First-principles data

crystal, space group, method, result
RbPb2P5O15, Pc, r²SCAN with spin–orbit coupling, SOC-induced valence-band spin splitting 0.00 meV; spin splitting Δ_CB 11 meV; conduction-band spin-splitting constant α 0.18 eV Å
C16H16O5S, P-1, r²SCAN with spin–orbit coupling, SOC-induced valence-band spin splitting 0.00 meV; valence-band spin-splitting coefficient α 0.00 eV Å; spin splitting Δ_CB 0.00 meV; conduction-band spin-splitting constant α 0.00 eV Å
C6H6CaCl2N2O, Pc, r²SCAN with spin–orbit coupling, SOC-induced valence-band spin splitting 5 meV; valence-band spin-splitting coefficient α 0.06 eV Å; spin splitting Δ_CB 0.00 meV
Sn(PO4)F, Pnma, r²SCAN with spin–orbit coupling, SOC-induced valence-band spin splitting 0.00 meV; valence-band spin-splitting coefficient α 0.00 eV Å; spin splitting Δ_CB 0.00 meV; conduction-band spin-splitting constant α 0.00 eV Å